DFT results

[r2SCAN meta-GGA] cubic K2SiF6, (110) face, 2 F termination above K2SiF2, from the bulk band edges: surface ionization energy = 9.10 eV
[GGA-PBEsol] trigonal ZnCd2S2Te (P3m1, No. 156), (11-20) face, t_film = 6.2 Å: surface ionization energy = 5.56 eV
[HSE06 hybrid DFT] BaZr2F10 (C2/c), (010) surface, ending in 2 F over BaF2, from the bulk band edges: surface ionization energy = 10.31 eV
[r2SCAN meta-GGA] Heusler TiFe2Si, (110) face, TiFe2Si termination above TiFe2Si, from the bulk band edges: surface ionization energy = 4.44 eV
[r2SCAN meta-GGA] triclinic Ba7Sr6HgO28 (P-1, No. 2), (032) face: surface ionization energy = 4.51 eV
[DFT-LDA] cubic HfS2 (Fd-3m, No. 227), (001) face, t_film = 10.2 Å: surface ionization energy = 6.08 eV
[r2SCAN meta-GGA] orthorhombic ScY2N3 (Immm, No. 71), (101) face, YN termination above ScN, from the bulk band edges: surface ionization energy = 3.27 eV
[r2SCAN meta-GGA] MgAs4 (P21/c), (100) surface: surface ionization energy = 4.24 eV
[r2SCAN+rVV10] cubic Mg8Cs2Te9 (Pm-3m, No. 221), (111) face: surface ionization energy = 3.82 eV
[HSE06 hybrid DFT] monoclinic C4H5LiO2 (C2/c, No. 15), (40-1) face, H (out of H2C) termination above HC (out of H2C) and LiH2C2O, from the bulk band edges: surface ionization energy = 6.89 eV
[r2SCAN meta-GGA] monoclinic V2In2O7 (C2/m, No. 12), (010) face: surface ionization energy = 5.13 eV
[rVV10] monoclinic MnGeCl4 (C2/m, No. 12), 2D sheet, 1 layer thick: surface ionization energy = 6.55 eV
[r2SCAN+rVV10] cubic CrNaRb2F6 (Fm-3m, No. 225), (110) face, t_film = 8.9 Å: surface ionization energy = 5.31 eV
[HSE06+D3] HfSn2S3Se3 (R3), sheet, 3 layers (remark: doubtful): surface ionization energy = 6.38 eV
[HSE06 hybrid DFT] rhombohedral K3CO3F (R-3c, No. 167), (10-14) face, K termination above O, from the bulk band edges: surface ionization energy = 4.38 eV
[r2SCAN meta-GGA] alpha-Cu2P2O7 (C2/c), (10-1) surface, ending in O over O (out of CuO), O (out of PO), P (out of PO), Cu (out of CuO) and O, from the bulk band edges: surface ionization energy = 8.08 eV
[HSE06 hybrid DFT] orthorhombic Au2SrSiSe4 (I222, No. 23), (100) face, t_film = 16.4 Å: surface ionization energy = 5.55 eV
[r2SCAN meta-GGA] cubic HfMg6S8 (Fm-3m, No. 225), (210) face, HfS2 (out of Mg2HfS4) termination above Mg4S4, from the bulk band edges: surface ionization energy = 6.10 eV
[r2SCAN meta-GGA] monoclinic CuLaTeS (P2_1/c, No. 14), (010) face, La termination above Te, from the bulk band edges: surface ionization energy = 3.17 eV
[HSE06 hybrid DFT] ZnAl2Se4 (Fd-3m), (110) surface, ending in half a plane of Se over half a plane of Al, half a plane of Se and ZnAlSe2, from the bulk band edges: surface ionization energy = 6.87 eV
[GGA-PBEsol] tetragonal In2AsBi (I-42d, No. 122), (110) face, t_film = 9.2 Å: surface ionization energy = 4.53 eV
[HSE06 hybrid DFT] cubic Ba3P2 (Ia-3, No. 206), (332) face, 2 Ba (out of Ba5P2) termination above Ba, half a layer of P, Ba, 2 P and Ba, from the bulk band edges: surface ionization energy = 2.97 eV
[HSE06 hybrid DFT] hexagonal NiRbBr3 (P6_3/mmc, No. 194), (11-20) face, Br termination above RbNiBr, from the bulk band edges: surface ionization energy = 7.22 eV
[PBEsol+D3(BJ)] orthorhombic BiPO4 (Cmcm, No. 63), (100) face, t_film = 7.0 Å: surface ionization energy = 6.19 eV
[HSE06 hybrid DFT] RuTlTeO6 (P312), (11-20) surface, 5.3 Å film (remark: doubtful): surface ionization energy = 7.22 eV
[r2SCAN meta-GGA] orthorhombic Mg6Ge2Si (Immm, No. 71), (013) face, 3 Mg termination above Ge2Si, from the bulk band edges: surface ionization energy = 3.23 eV
[TM] cubic RhTlFr2F6 (Fm-3m, No. 225), (110) face, t_film = 9.8 Å: surface ionization energy = 4.59 eV
[HSE06 hybrid DFT] tetragonal Ta2SrK2O7 (I4/mmm, No. 139), (001) face, K termination above O, from the bulk band edges: surface ionization energy = 4.91 eV
[HSE06 hybrid DFT] KCuO2 (Cmcm), (110) surface, ending in K over 2 O, from the bulk band edges: surface ionization energy = 5.01 eV
[r2SCAN meta-GGA] tetragonal ordered Hf0.5Ti0.5O2 (I4_1/a, No. 88), (001) face, 2 O termination above HfTi, from the bulk band edges: surface ionization energy = 7.95 eV
[r2SCAN meta-GGA] tetragonal CdRb2F2Cl2 (I4/mmm, No. 139), (100) face, t_film = 6.9 Å: surface ionization energy = 6.16 eV
[WC] monoclinic Zn2Ag3F8 (C2/m, No. 12), (110) face, t_film = 11.1 Å: surface ionization energy = 7.04 eV